C3 Ge2 Sn1 (space group Imm2) | MACE-MPA-0 (machine-learned potential) | conventional cell volume: 160.0 Å³ | number of formula units Z: 2 | volume per atom: 13.33 Å³
Ag4 Pd3 (space group Immm) | r²SCAN+D3(BJ)-ATM | cell volume V: 223.6 Å³ | number of formula units Z: 2
Ge2 Ir1 (space group Fm-3m) | MACE-MPA-0 (machine-learned potential) | volume of the unit cell: 210.0 Å³ | number of atoms in the cell: 12
Al5 Pt3 (space group Cmmm) | DFT (PBEsol) | unit cell volume (Z = 2): 232.1 Å³